Computed values

ordered NaIn0.5Al0.5Sn2 (space group No. 4), temperature: 900, bands: hse06, carriers: electrons, doping: 19
functional: AMSET without the carriers' screening of phonons (r2SCAN's bands fitted to HSE06's, with spin-orbit coupling)
ratio of POP to total scattering rate for electrons in the pristine crystal at T = 900 K: 87 %
1/τ_POP (electrons, pure crystal, 900 K): 38.0 per ps
AMSET n-type conductivity at 900 K for n = 10¹⁹ cm⁻³: 212 S/cm
S (AMSET, ne = 10¹⁹ cm⁻³, T = 900 K): -362 uV/K